ordered Mg<sub>0.5</sub>Zn<sub>0.5</sub>Te (space group Pm, #6); LDA; unit cell volume (4 atoms): 120.4 Å³; volume per atom: 30.10 Å³
Sn<sub>2</sub>Sb<sub>2</sub>Te<sub>5</sub> (space group P-3m1, #164); r2SCAN+rVV10; unit-cell volume: 295.0 Å³; number of atoms in the cell: 9; volume per atom: 32.78 Å³
Pt<sub>2</sub>RhAl (space group P4/mmm, #123); optB86b-vdW; unit-cell volume (4 atoms): 57.82 Å³; volume per atom: 14.46 Å³
Ag<sub>5</sub>Cu (space group P4/mmm, #123); EAM (force field); cell volume: 98.32 Å³; number of atoms in the cell: 6; volume per atom: 16.39 Å³
Y2Au5P2 (space group P4/mmm); PET-OMat-S (machine-learned potential); unit cell volume: 176.4 Å³; number of atoms in the cell: 9
Hf<sub>3</sub>Sn (space group Pm-3n, #223); HSE12s; unit cell volume: 171.5 Å³; number of formula units Z: 2; volume per atom: 21.44 Å³
NiCu<sub>3</sub> (space group R-3m, #166); MEAM (force field); cell volume V (hexagonal axes): 138.8 Å³; number of atoms in the cell: 12
AgGa<sub>6</sub>Sn (space group P4/mmm, #123); PBEsol; cell volume V (8 atoms): 149.6 Å³; volume per atom: 18.70 Å³
BaO<sub>3</sub> (space group Aea2, #41); r2SCAN+D3(BJ); unit cell volume: 264.8 Å³; number of formula units Z: 4
SrZrPd<sub>4</sub>Si<sub>4</sub> (space group P4mm, #99); MACE-MPA-0 (machine-learned potential); unit-cell volume: 174.8 Å³; number of formula units Z: 1
ScHf<sub>3</sub>Ir<sub>12</sub> (space group P4/mmm, #123); r2SCAN; conventional cell volume (16 atoms): 244.0 Å³
Mo2CoNi (space group I4/mmm); PBEsol; unit cell volume (Z = 2): 101.1 Å³
LiTlTiTe3 (space group P21/m); r2SCAN+rVV10; volume of the unit cell: 336.0 Å³; number of formula units Z: 2
YIrGe<sub>2</sub> (space group Immm, #71); r2SCAN; cell volume: 606.1 Å³; number of atoms in the cell: 32
HfTaN (space group Pm); PBEsol; unit cell volume: 166.8 Å³; number of atoms in the cell: 12
Ba<sub>2</sub>In<sub>3</sub>Ge (space group R-3m, #166); LDA; volume of the conventional unit cell (hexagonal axes, 18 atoms): 492.1 Å³
Gd<sub>2</sub>BiO<sub>2</sub> (space group I4/mmm, #139); r2SCAN+rVV10; cell volume: 205.1 Å³; number of atoms in the cell: 10; volume per atom: 20.51 Å³
Hf<sub>2</sub>WRe<sub>3</sub> (space group P6<sub>3</sub>/mmc, #194); r2SCAN; cell volume: 209.0 Å³; number of formula units Z: 2
BaPbZr<sub>2</sub>O<sub>6</sub> (space group Fm-3m, #225); SevenNet-l3i5 (machine-learned potential); unit cell volume (Z = 4): 607.0 Å³; volume per atom: 15.17 Å³
Cr<sub>4</sub>OS<sub>5</sub> (space group C2, #5); r2SCAN; unit cell volume (20 atoms): 310.8 Å³; volume per atom: 15.54 Å³
SnSi<sub>3</sub> (space group Fmm2, #42); GFN1-xTB (tight binding); conventional cell volume: 407.1 Å³; number of formula units Z: 4
Ni<sub>2</sub>Ir<sub>3</sub>Ga<sub>3</sub> (space group P4/mmm, #123); r2SCAN; volume of the conventional unit cell (Z = 1): 104.2 Å³
SrCd<sub>2</sub>As<sub>2</sub> (space group P-3m1, #164); PBE; unit cell volume: 132.4 Å³; number of atoms in the cell: 5
Ba<sub>2</sub>SrTi<sub>3</sub>O<sub>9</sub> (space group Amm2, #38); PBEsol; conventional cell volume (Z = 2): 371.6 Å³; volume per atom: 12.39 Å³
NbNiP (space group Pnma); r2SCAN; unit cell volume (Z = 4): 154.3 Å³; volume per atom: 12.86 Å³
TaSiC<sub>2</sub> (space group R3m, #160); PBEsol; cell volume (hexagonal axes): 145.7 Å³; number of formula units Z: 3
antifluorite Mg2Sn (space group Fm-3m); SevenNet-0 (machine-learned potential); cell volume: 316.6 Å³; number of formula units Z: 4
Eu<sub>3</sub>In<sub>2</sub>P<sub>4</sub> (space group Pnnm, #58); PBEsol; volume of the conventional unit cell: 424.3 Å³; number of atoms in the cell: 18; volume per atom: 23.57 Å³
AlNb<sub>2</sub>Mo (space group P4/mmm, #123); r2SCAN; conventional cell volume (Z = 1): 67.26 Å³
Cu<sub>2</sub>GeO<sub>3</sub> (space group Pma2, #28); r2SCAN; volume of the conventional unit cell (Z = 4): 355.0 Å³
SrSiP2 (space group I4/mcm); HSE06+D3; cell volume V (16 atoms): 319.5 Å³; volume per atom: 19.97 Å³
TiNb<sub>2</sub>Ru<sub>3</sub> (space group P4/mmm, #123); PBEsol; conventional cell volume (Z = 1): 90.00 Å³; volume per atom: 15.00 Å³